According to r2SCAN meta-GGA, bismuth manganese sulfide (Bi2MnS4) in C2/m has a valence-band hole effective mass at an angle of 18° to a of 0.62 m₀, an effective mass of holes in the b direction of 0.92 m₀ and a hole effective mass at 18° from the normal to the ab plane of 1.1 m₀.